| formula | space group | functional | result |
|---|---|---|---|
| Ta4Fe3 | I4/mmm | r2SCAN meta-GGA | volume magnetization μ0M 0.45 T; spin polarisation P(EF) 0.0 % |
| Ti2WO6 | C2/m | r2SCAN+U | volume magnetization μ0M 0.24 T |
| Cs2CuAmBr6 | Fm-3m | r2SCAN+rVV10 | volume magnetization μ0M 0.21 T; spin polarisation P(EF) 100 % |
| ZrMnGe | P4/nmm | r2SCAN meta-GGA | volume magnetization μ0M 0.79 T; spin polarisation P(EF) 6 % |
| CaGe2NbO7 | C2 | r2SCAN meta-GGA | volume magnetization μ0M 0.081 T |
| La3MgIn2 | P4/mmm | r2SCAN meta-GGA | volume magnetization μ0M 0.022 T; spin polarisation P(EF) -7 % |
| CrFe3 | Immm | r2SCAN meta-GGA | volume magnetization μ0M 1.34 T; spin polarisation P(EF) -19 % |
| Ca3AcTi4O12 | Pm | r2SCAN+U | volume magnetization μ0M 0.050 T; spin polarisation P(EF) 97 % |
| Mn2(PO4)(P2O7) | P-1 | r2SCAN+U | volume magnetization μ0M 0.43 T |
| ZrMo2Mn9 | Cm | r2SCAN meta-GGA | volume magnetization μ0M 0.29 T; spin polarisation P(EF) 6 % |
| KVBrCl4 | C2/m | r2SCAN+U+rVV10 | volume magnetization μ0M 0.060 T |
| Co3NiRh4 | I4/mmm | r2SCAN meta-GGA | volume magnetization μ0M 1.27 T; spin polarisation P(EF) -55 % |